Calculated properties

- RbCaSbBr6 in P312: r2SCAN + SOC energy separation of the spin-split valence bands 32 meV, spin splitting of the conduction band 330 meV
- NiPd2Zn5 in I4/mmm: DFT (r2SCAN) imaginary part of the dielectric constant due to interband transitions at 0.5 eV 48, imaginary part of the dielectric constant due to interband transitions at 0.75 eV 29, imaginary part of the dielectric constant due to interband transitions at 1 eV 17, imaginary part of the dielectric constant due to interband transitions at 1.25 eV 12, imaginary part of the dielectric constant due to interband transitions at 1.5 eV 11, imaginary part of the dielectric constant due to interband transitions at 2 eV 11
- K3Cu3P2 in R-3m, p-type conduction: r2SCAN + SOC (remark: The undoped crystal's own electrons and holes change the coefficient by 10 μV/K or more up to 10¹⁸ per cm³ at 900 K, and the second set's often at heavier doping and lower temperature too. Those values hang on the gap, and on giving electrons and holes the same relaxation time. r2SCAN usually makes a gap too narrow. HSE06 gives these bands a gap of 2.08 eV) Seebeck coefficient at room temperature and a carrier concentration of 1e+18 cm⁻³ 618 μV K⁻¹, Seebeck coefficient at room temperature and a carrier concentration of 1e+19 cm⁻³ 421 μV K⁻¹, Seebeck coefficient at room temperature and a carrier concentration of 1e+20 cm⁻³ 236 μV K⁻¹, Seebeck coefficient at room temperature and a carrier concentration of 1e+21 cm⁻³ 108 μV K⁻¹
- ThCo2Ni3 in Cmmm: PBEsol+DMFT at 600 K with a fixed double counting, paramagnetic band gap of the paramagnetic state from DMFT 0.0 eV, m*/m_band (DMFT) 1.80, coefficient of the T-linear electronic heat capacity per formula unit in DMFT 42.8 mJ/(mol K²), largest equal-time local moment along one axis in DMFT 1.55 μB, largest dynamically screened local magnetic moment along a single axis in the paramagnetic phase (DMFT) 0.64 μB
- Hf2GeP in P63/mmc: DFT (r2SCAN) P 3p PDOS per atom integrated over occupied states 3.8, band center ε_3p − E_F of occupied P states -4.21 eV
- NiP4 in C2/c: DFT (r2SCAN) heat of formation -0.20 eV per atom
- CuAu-ordered In0.5Ga0.5Sb, Vac_{Sb}^0, Sb-rich: r2SCAN+rVV10 unrelaxed defect formation energy 3.13 eV
- Ni3Pt in Cmmm: DFT (r2SCAN) logarithmic derivative of the magnetic moment with respect to volume 0.59, bulk modulus 225 GPa
- EuZn2As2 in P-3m1: DFT (PBEsol) Drude plasma energy ħω_p in the majority-spin channel 1.6 eV, N(E_F) for majority spin 0.16 per eV per atom, majority-spin electron–phonon coupling constant λ 0.11, majority-spin transport electron-phonon coupling constant 0.14, ħω_p (minority spin) 0.70 eV, density of states at the Fermi energy in the minority spin channel 0.012 per eV per atom
- cadmium chloride hydroxide in P63mc: DFT (r2SCAN) (remark: signs depend on the cell's orientation) NLO coefficient d33 3.66 pm/V, NLO coefficient d31 -0.80 pm/V
- cadmium hafnate in Cmcm: hybrid DFT (HSE06) lowest optical-branch frequency at the BZ center (negative for an imaginary mode) 42.49 1/cm
- Ca4RhAu in C2/c: DFT (r2SCAN) stiffness coefficient c11 66.6 GPa, stiffness coefficient c12 15.9 GPa, stiffness coefficient c13 21.9 GPa, stiffness coefficient c22 62.9 GPa, stiffness coefficient c23 22.9 GPa, stiffness coefficient c33 70.2 GPa
- PaUOs4 in F-43m: DFT (r2SCAN) largest atom-resolved magnetic moment 1.90 μB, μ_0M_s 0.27 T, unsigned degree of spin polarisation at E_F 26 %, energy by which FM order is favored over the best competing order 36 meV per magnetic atom
- ScCsMo2O8 in P-3m1: DFT (r2SCAN) heat of formation -2.63 eV per atom
- NiMnSe2 in P4/mmm: r2SCAN+rVV10 ρλ along the worst axis 108 ×10⁻¹⁶ Ω m²
- molybdenum(111)/MoSSe monolayer (Se side down) junction: r2SCAN+rVV10 unrelaxed separation energy per unit area 1.59 J/m², sheet-to-surface distance 2.05 angstrom, work function Φ of the contact 4.03 eV, shift of the vacuum level caused by the 2D overlayer 1.02 eV
- CrMoF6 in R-3, (10-14) facet, outermost layer F, subsurface F and CrMoF2, from the bulk band edges: r2SCAN+U conduction band minimum below the vacuum level 4.14 eV
- α-germanium monoselenide, Ge vacancy migration, ion charge: 2, path: the easiest: r2SCAN+rVV10 on a learned potential's paths barrier height for migration 0.93 eV
- Sn12PoS23 in P1: HSE06+D3 volume per atom 24.1 Å³/atom
- BOS in Pm: r2SCAN+rVV10 stiffness coefficient c11 30.0 GPa, stiffness coefficient c12 2.9 GPa, stiffness coefficient c13 14.0 GPa, stiffness coefficient c22 541 GPa, stiffness coefficient c23 3.0 GPa, stiffness coefficient c33 32.1 GPa
- C16H19FO in P21: r2SCAN+rVV10 F 2p PDOS per atom integrated over occupied states 5.3, normalized first moment of the occupied F 2p projected density of states about the VBM -4.91 eV
- Sc4RhCu2Ag in R-3m: DFT (r2SCAN) principal component of the electric field gradient at the rhodium site 2.70 ×10²¹ V/m², EFG asymmetry parameter η at the Rh site 0.00, principal component of the electric field gradient at the copper site -0.33 ×10²¹ V/m², EFG asymmetry parameter η at the Cu site 0.00, magnitude of the Cu quadrupole coupling constant 1.75 MHz, maximum copper nuclear quadrupole resonance (NQR) frequency 0.873 MHz
- V3OF11 in P-1: r2SCAN+U+rVV10 Weiss constant θ -16 K
- PdAuSi in F-43m: DFT (r2SCAN) volume per atom 16.5 Å³/atom